Simulation summary

Within r²SCAN, layered LiRhO2 (space group R-3m) is found to have a total spin moment per formula unit of 0.00 μB.

Within r²SCAN, tetragonal Fe<sub>2</sub>SiB<sub>2</sub> (space group I4/mmm) is found to have a total spin moment per formula unit of 0.00 μB.

Within rev-vdW-DF2, SnGeSbP (space group P4mm) is found to have a total spin moment per formula unit of 0.00 μB.

monoclinic ZnBa<sub>8</sub>N<sub>2</sub> (space group C2/m) was studied in r2SCAN+rVV10, where its total spin moment per formula unit equals 0.00 μB.

LiCuS (space group P4/nmm) was studied in r2SCAN+rVV10, where its total spin moment per formula unit equals 0.00 μB.

Within r²SCAN, orthorhombic ZnIrNb (space group Pnma) is found to have a total spin moment per formula unit of 0.00 μB.

orthorhombic FeMn (space group Cmme) was studied in DFT-LDA (remark: another spin order may be lower), where its total spin moment per formula unit equals 2.75 μB.

cubic SnSi<sub>7</sub> (space group P-43m) was studied in r2SCAN+rVV10, where its total spin moment per formula unit equals 0.00 μB.

B1 ZnO was studied in r2SCAN+rVV10, where its total spin moment per formula unit equals 0.00 μB.

Within GGA-PBE, NdMn6Si5Ge (space group P6mm, no. 183) (remark: another spin order may be lower) is found to have a total spin moment per formula unit of 13.23 μB.

Within r²SCAN, orthorhombic GaNbSi (space group Cmcm) is found to have a total spin moment per formula unit of 0.00 μB.

Cu2PtBr6 (space group P-31m) was studied in r2SCAN+rVV10, where its total spin moment per formula unit equals 0.00 μB.